CoAuO2 (P63/mmc), at 600 K / r²SCAN+U / median mean free path Λ of thermal energy carriers 36 nm / κ-weighted median phonon speed 4.0 km s⁻¹ / median relaxation time τ of the heat carriers 8.3 ps
orthorhombic CdLi₃Si (Cmcm) / DFT-r2SCAN / reflectivity at 450 nm 45 % / reflectivity at 550 nm 36 % / reflectivity at 633 nm 31 % / reflectivity at 650 nm 29 %